Compound	Space group	Theory	Remark	Result
Ir8Fe3	No. 12	MACE-MPA-0 (machine-learned potential)	-	unit cell volume (22 atoms) 305.3 Å³
TiSc16Ge15O56	No. 166	r²SCAN	-	unit cell volume (hexagonal axes) 2672 Å³; number of formula units Z 3; volume per atom 10.12 Å³
Sc2CrN3	I4/mmm	SevenNet-l3i5 (machine-learned potential)	not the ground state	unit cell volume 128.1 Å³; number of atoms in the cell 12
Ga4PAs3	No. 115	PET-OMat-S (machine-learned potential)	-	unit cell volume 184.4 Å³; number of formula units Z 1; volume per atom 23.05 Å³
Mg3SrO4	No. 221	vdW-DF-C09	-	unit cell volume (8 atoms) 96.53 Å³; volume per atom 12.07 Å³
Co6Hf3B3Si2Ge	No. 42	LDA+SOC	-	unit cell volume 674.8 Å³; number of formula units Z 4
In3AlCu2Au2Te8	No. 5	r²SCAN	-	unit cell volume 991.1 Å³; number of formula units Z 2; volume per atom 30.97 Å³
Be2CdMg2Te5	No. 9	r2SCAN+rVV10	-	unit cell volume 1149 Å³; number of atoms in the cell 40
Sn2Li4S5O	No. 8	HSE	-	unit cell volume 477.8 Å³; number of atoms in the cell 24; volume per atom 19.91 Å³
CoF2	No. 136	GGA-PBEsol	-	unit cell volume (6 atoms) 68.53 Å³
CaHg2	C2/m	HSE	doubtful	unit cell volume 308.9 Å³; number of atoms in the cell 12
CuMgLiSi	No. 216	GGA-PBE	-	unit cell volume (Z = 4) 230.4 Å³
AgVO3·H2O	Pnma	r2SCAN+rVV10	-	unit cell volume (32 atoms) 372.8 Å³; volume per atom 11.65 Å³
RhSi3	No. 64	r²SCAN	-	unit cell volume 484.2 Å³; number of formula units Z 8; volume per atom 15.13 Å³
InCd	No. 129	GGA-PBEsol	-	unit cell volume (4 atoms) 92.40 Å³
YLaPS	No. 109	r²SCAN	-	unit cell volume 390.7 Å³; number of formula units Z 4; volume per atom 24.42 Å³